First-principles data

triclinic C16H20CuMo6N6O22 (P-1, No. 2)
functional: r2SCAN+rVV10
μ_0M_s: 0.016 T